Calculated properties

[r²SCAN] trigonal Mg2Ti2GaB5 (space group P-3m1): net moment m per formula unit = 0.00 μB
[r²SCAN] monoclinic Ag3Fe2CoO6 (space group C2/m): total spin moment = 0.00 μB per formula unit
[GGA-PBEsol] cubic triiron aluminide (space group Fm-3m): total spin moment = 5.94 μB/formula unit
[r²SCAN] orthorhombic CoRuP2 (space group Pmn21): magnetic moment per formula unit = 0.00 μB
[r2SCAN+rVV10] monoclinic Ag2ZnGeSe2S2 (space group C2): net moment per formula unit = 0.00 μB
[r²SCAN] monoclinic Ba4Ir3O10 (space group P21/c): net moment = 1.00 μB/formula unit
[r²SCAN] tetragonal Co2IrSb (space group I-4m2): total spin moment = 2.45 μB/formula unit
[r2SCAN+rVV10] CdSbS2Cl (space group Pnma): total magnetic moment per formula unit = 0.00 μB
[r2SCAN+U] monoclinic ZrVO4 (space group P2/c): net magnetic moment = 0.00 μB per formula unit
[GGA-PBEsol] rhombohedral MgOsO3 (space group R-3) (remark: another spin order may be lower): magnetic moment = 0.92 μB/formula unit
[r2SCAN+rVV10] triclinic SiAsSe (space group P-1): net magnetic moment = 0.00 μB per formula unit
[r²SCAN] rhombohedral KTlInTiCl6 (space group R3) (remark: another spin order may be lower): net moment m per formula unit = 1.0 μB
[r2SCAN+D4] orthorhombic TiIBr2 (space group Cmcm) (remark: the magnetic order is undecided): total spin moment = 1.0 μB per formula unit
[HSE] TiPd3Zn2 (space group P4/mmm): magnetic moment = 0.86 μB per formula unit
[PBE+U] triclinic Rb2NiZn3F10 (space group P-1) (remark: another spin order may be lower): net magnetic moment = 2.00 μB/formula unit
[r²SCAN] tetragonal ZrCr2Al5 (space group I4/mmm): magnetic moment per formula unit = 0.00 μB
[rVV10] tetragonal Mn2Ir4GaAl (space group P4/mmm) (remark: another spin order may be lower): magnetic moment = 8.04 μB/formula unit
[r²SCAN] rock-salt SnAs (space group Fm-3m): magnetic moment = 0.00 μB/formula unit
[r2SCAN+U] tetragonal lead manganite (space group P4mm): magnetic moment = 3.01 μB per formula unit
[r2SCAN+rVV10] NaC5AsO (space group R3m): magnetic moment per formula unit = 0.00 μB
[PBE0] chalcopyrite-type NaPN2: net magnetic moment = 0.00 μB per formula unit
[r2SCAN+rVV10] monoclinic LaBiPdS5 (space group Pc): total magnetic moment = 0.00 μB/formula unit
[r²SCAN] orthorhombic Cs9AuO (space group Cmmm): magnetic moment = 0.00 μB/formula unit
[r²SCAN] cubic Cs2KIrF6 (space group Fm-3m): magnetic moment = 0.00 μB/formula unit